Calculated properties

Within r2SCAN, Ge₃Pd₂Sc in I4/mmm is found to have a plasma frequency of 3.62 eV, a √⟨v_F²⟩ of 4.51 ×10⁵ m/s, a figure of merit ρ0λ of 19.0 ×10⁻¹⁶ Ω m², an ωp,min of 1.62 eV, a Drude plasma energy (maximum over directions) of 4.28 eV and a ρλ product along the best axis of 13.6 ×10⁻¹⁶ Ω m². Within r2SCAN, AuPd₆Sb₂ in C2/m is found to have a plasma frequency of 4.83 eV, a √⟨v_F²⟩ of 5.91 ×10⁵ m/s, a figure of merit ρ0λ of 13.3 ×10⁻¹⁶ Ω m², an ωp,min of 3.66 eV, a Drude plasma energy (maximum over directions) of 5.67 eV and a ρλ product along the best axis of 9.92 ×10⁻¹⁶ Ω m². Ag₆Br₁₂Rh in R-3 was studied in r2SCAN+rVV10, where its plasma frequency equals 1.07 eV, its √⟨v_F²⟩ equals 1.57 ×10⁵ m/s, its figure of merit ρ0λ equals 72.8 ×10⁻¹⁶ Ω m², its ωp,min equals 0.47 eV, its Drude plasma energy (maximum over directions) equals 1.27 eV and its ρλ product along the best axis equals 53.0 ×10⁻¹⁶ Ω m². Within r2SCAN, AuNb₁₂Sn₃ in Pmmm is found to have a plasma frequency of 2.32 eV, a √⟨v_F²⟩ of 1.72 ×10⁵ m/s, a figure of merit ρ0λ of 17.4 ×10⁻¹⁶ Ω m², an ωp,min of 1.96 eV, a Drude plasma energy (maximum over directions) of 2.58 eV and a ρλ product along the best axis of 15.0 ×10⁻¹⁶ Ω m². Ga₂LaRu₂Y in P-3m1 was studied in r2SCAN, where its plasma frequency equals 4.20 eV, its √⟨v_F²⟩ equals 4.87 ×10⁵ m/s, its figure of merit ρ0λ equals 14.8 ×10⁻¹⁶ Ω m², its ωp,min equals 3.38 eV, its Drude plasma energy (maximum over directions) equals 4.56 eV and its ρλ product along the best axis equals 12.7 ×10⁻¹⁶ Ω m². Within r2SCAN+U, MgO₁₅V₆ in Cm is found to have a plasma frequency of 1.05 eV, a √⟨v_F²⟩ of 3.25 ×10⁵ m/s, a figure of merit ρ0λ of 144 ×10⁻¹⁶ Ω m², an ωp,min of 0.02 eV, a Drude plasma energy (maximum over directions) of 1.82 eV and a ρλ product along the best axis of 48.0 ×10⁻¹⁶ Ω m². CaPt₂ScZn in I-4m2 was studied in r2SCAN, where its plasma frequency equals 4.13 eV, its √⟨v_F²⟩ equals 5.70 ×10⁵ m/s, its figure of merit ρ0λ equals 17.7 ×10⁻¹⁶ Ω m², its ωp,min equals 3.79 eV, its Drude plasma energy (maximum over directions) equals 4.73 eV and its ρλ product along the best axis equals 13.7 ×10⁻¹⁶ Ω m². Within r2SCAN, Zr3TaNi2 in Fmm2 is found to have a plasma frequency of 3.04 eV, a √⟨v_F²⟩ of 2.76 ×10⁵ m/s, a figure of merit ρ0λ of 15.8 ×10⁻¹⁶ Ω m², an ωp,min of 2.79 eV, a Drude plasma energy (maximum over directions) of 3.25 eV and a ρλ product along the best axis of 13.8 ×10⁻¹⁶ Ω m². In₆Pd₂Rh in P-3m1 was studied in r2SCAN, where its plasma frequency equals 7.21 eV, its √⟨v_F²⟩ equals 10.1 ×10⁵ m/s, its figure of merit ρ0λ equals 9.82 ×10⁻¹⁶ Ω m², its ωp,min equals 6.94 eV, its Drude plasma energy (maximum over directions) equals 7.35 eV and its ρλ product along the best axis equals 9.48 ×10⁻¹⁶ Ω m². Within r2SCAN, NbNi5Ga4 in P4/mmm is found to have a plasma frequency of 5.95 eV, a √⟨v_F²⟩ of 5.61 ×10⁵ m/s, a figure of merit ρ0λ of 8.12 ×10⁻¹⁶ Ω m², an ωp,min of 4.75 eV, a Drude plasma energy (maximum over directions) of 6.46 eV and a ρλ product along the best axis of 6.89 ×10⁻¹⁶ Ω m². Within r2SCAN, Mg₂RuSc₂ in I4/mmm is found to have a plasma frequency of 4.44 eV, a √⟨v_F²⟩ of 5.86 ×10⁵ m/s, a figure of merit ρ0λ of 15.3 ×10⁻¹⁶ Ω m², an ωp,min of 4.01 eV, a Drude plasma energy (maximum over directions) of 5.20 eV and a ρλ product along the best axis of 11.0 ×10⁻¹⁶ Ω m². AlHf₂Ir₂ in Immm was studied in r2SCAN, where its plasma frequency equals 4.38 eV, its √⟨v_F²⟩ equals 4.67 ×10⁵ m/s, its figure of merit ρ0λ equals 13.6 ×10⁻¹⁶ Ω m², its ωp,min equals 3.13 eV, its Drude plasma energy (maximum over directions) equals 5.65 eV and its ρλ product along the best axis equals 8.83 ×10⁻¹⁶ Ω m². As₂CoU in P4/nmm was studied in r2SCAN, where its plasma frequency equals 3.63 eV, its √⟨v_F²⟩ equals 3.99 ×10⁵ m/s, its figure of merit ρ0λ equals 22.0 ×10⁻¹⁶ Ω m², its ωp,min equals 1.33 eV, its Drude plasma energy (maximum over directions) equals 4.34 eV and its ρλ product along the best axis equals 16.1 ×10⁻¹⁶ Ω m². Within r2SCAN, Ca₃CuNi₈ in R3m is found to have a plasma frequency of 2.68 eV, a √⟨v_F²⟩ of 2.37 ×10⁵ m/s, a figure of merit ρ0λ of 19.2 ×10⁻¹⁶ Ω m², an ωp,min of 2.31 eV, a Drude plasma energy (maximum over directions) of 2.84 eV and a ρλ product along the best axis of 17.2 ×10⁻¹⁶ Ω m². BaPdSb in P6₃/mmc was studied in r2SCAN+rVV10, where its plasma frequency equals 4.14 eV, its √⟨v_F²⟩ equals 5.17 ×10⁵ m/s, its figure of merit ρ0λ equals 19.1 ×10⁻¹⁶ Ω m², its ωp,min equals 1.03 eV, its Drude plasma energy (maximum over directions) equals 5.02 eV and its ρλ product along the best axis equals 13.3 ×10⁻¹⁶ Ω m². CaAlIrO6 in P-31c was studied in r2SCAN, where its plasma frequency equals 0.43 eV, its √⟨v_F²⟩ equals 0.77 ×10⁵ m/s, its figure of merit ρ0λ equals 221 ×10⁻¹⁶ Ω m², its ωp,min equals 0.30 eV, its Drude plasma energy (maximum over directions) equals 0.48 eV and its ρλ product along the best axis equals 184 ×10⁻¹⁶ Ω m². Y2Rh4AlGe3 in P-4m2 was studied in r2SCAN, where its plasma frequency equals 4.06 eV, its √⟨v_F²⟩ equals 3.74 ×10⁵ m/s, its figure of merit ρ0λ equals 12.9 ×10⁻¹⁶ Ω m², its ωp,min equals 3.10 eV, its Drude plasma energy (maximum over directions) equals 4.47 eV and its ρλ product along the best axis equals 11.1 ×10⁻¹⁶ Ω m². Tl2CrBr4 in I4/mmm was studied in r2SCAN+U+rVV10, where its plasma frequency equals 1.71 eV, its √⟨v_F²⟩ equals 5.81 ×10⁵ m/s, its figure of merit ρ0λ equals 101 ×10⁻¹⁶ Ω m², its ωp,min equals 0.12 eV, its Drude plasma energy (maximum over directions) equals 2.10 eV and its ρλ product along the best axis equals 67.3 ×10⁻¹⁶ Ω m². Within r2SCAN, Sc2Mn2Sn2C in C2/m is found to have a plasma frequency of 2.75 eV, a √⟨v_F²⟩ of 3.79 ×10⁵ m/s, a figure of merit ρ0λ of 26.7 ×10⁻¹⁶ Ω m², an ωp,min of 1.63 eV, a Drude plasma energy (maximum over directions) of 4.08 eV and a ρλ product along the best axis of 13.5 ×10⁻¹⁶ Ω m². Al₄HfY in F-43m was studied in r2SCAN, where its plasma frequency equals 3.10 eV, its √⟨v_F²⟩ equals 5.10 ×10⁵ m/s and its figure of merit ρ0λ equals 26.3 ×10⁻¹⁶ Ω m². Within r2SCAN, AgBa₄Pt in P4/mmm is found to have a plasma frequency of 2.82 eV, a √⟨v_F²⟩ of 4.19 ×10⁵ m/s, a figure of merit ρ0λ of 27.6 ×10⁻¹⁶ Ω m², an ωp,min of 2.74 eV, a Drude plasma energy (maximum over directions) of 2.96 eV and a ρλ product along the best axis of 24.3 ×10⁻¹⁶ Ω m². Mg₁₄MnZn in Amm2 was studied in r2SCAN, where its plasma frequency equals 4.96 eV, its √⟨v_F²⟩ equals 7.29 ×10⁵ m/s, its figure of merit ρ0λ equals 16.1 ×10⁻¹⁶ Ω m², its ωp,min equals 4.54 eV, its Drude plasma energy (maximum over directions) equals 5.17 eV and its ρλ product along the best axis equals 14.8 ×10⁻¹⁶ Ω m². LaScAgZn in F-43m was studied in r2SCAN, where its plasma frequency equals 3.81 eV, its √⟨v_F²⟩ equals 4.10 ×10⁵ m/s and its figure of merit ρ0λ equals 14.3 ×10⁻¹⁶ Ω m². AlAu₂Sc in P6₃/mmc was studied in r2SCAN, where its plasma frequency equals 4.07 eV, its √⟨v_F²⟩ equals 4.78 ×10⁵ m/s, its figure of merit ρ0λ equals 15.5 ×10⁻¹⁶ Ω m², its ωp,min equals 3.39 eV, its Drude plasma energy (maximum over directions) equals 4.37 eV and its ρλ product along the best axis equals 14.3 ×10⁻¹⁶ Ω m². Within r2SCAN, pyrite IrO₂ is found to have a plasma frequency of 3.13 eV, a √⟨v_F²⟩ of 2.77 ×10⁵ m/s, a figure of merit ρ0λ of 14.7 ×10⁻¹⁶ Ω m² and a charge-current spin polarization Pj of -3 %. Within r2SCAN, Al₂NiY in Pnma is found to have a plasma frequency of 2.63 eV, a √⟨v_F²⟩ of 3.66 ×10⁵ m/s, a figure of merit ρ0λ of 27.4 ×10⁻¹⁶ Ω m², an ωp,min of 1.98 eV, a Drude plasma energy (maximum over directions) of 3.44 eV and a ρλ product along the best axis of 16.7 ×10⁻¹⁶ Ω m². Within r2SCAN, La₂Pd₅Si in I4mm is found to have a plasma frequency of 1.29 eV, a √⟨v_F²⟩ of 3.68 ×10⁵ m/s, a figure of merit ρ0λ of 132 ×10⁻¹⁶ Ω m², an ωp,min of 0.98 eV, a Drude plasma energy (maximum over directions) of 1.41 eV and a ρλ product along the best axis of 114 ×10⁻¹⁶ Ω m². Within r2SCAN, B₂PRu₅Ta₂ in P4/mbm is found to have a plasma frequency of 3.34 eV, a √⟨v_F²⟩ of 4.92 ×10⁵ m/s, a figure of merit ρ0λ of 23.1 ×10⁻¹⁶ Ω m², an ωp,min of 2.02 eV, a Drude plasma energy (maximum over directions) of 5.02 eV and a ρλ product along the best axis of 10.9 ×10⁻¹⁶ Ω m². Bi₂LaRh₂ in P4/nmm was studied in r2SCAN, where its plasma frequency equals 3.60 eV, its √⟨v_F²⟩ equals 4.62 ×10⁵ m/s, its figure of merit ρ0λ equals 18.7 ×10⁻¹⁶ Ω m², its ωp,min equals 2.79 eV, its Drude plasma energy (maximum over directions) equals 3.94 eV and its ρλ product along the best axis equals 15.8 ×10⁻¹⁶ Ω m². AuCu₄Dy in F-43m was studied in r2SCAN, where its plasma frequency equals 3.43 eV, its √⟨v_F²⟩ equals 3.56 ×10⁵ m/s and its figure of merit ρ0λ equals 18.0 ×10⁻¹⁶ Ω m². Within r2SCAN, LaRu₄Y in R3m is found to have a plasma frequency of 3.25 eV, a √⟨v_F²⟩ of 2.62 ×10⁵ m/s, a figure of merit ρ0λ of 14.9 ×10⁻¹⁶ Ω m², an ωp,min of 2.73 eV, a Drude plasma energy (maximum over directions) of 3.48 eV and a ρλ product along the best axis of 12.8 ×10⁻¹⁶ Ω m². Within r2SCAN, In₅LaSr₄ in P4/mmm is found to have a plasma frequency of 4.45 eV, a √⟨v_F²⟩ of 7.37 ×10⁵ m/s, a figure of merit ρ0λ of 18.9 ×10⁻¹⁶ Ω m², an ωp,min of 3.95 eV, a Drude plasma energy (maximum over directions) of 4.68 eV and a ρλ product along the best axis of 16.9 ×10⁻¹⁶ Ω m².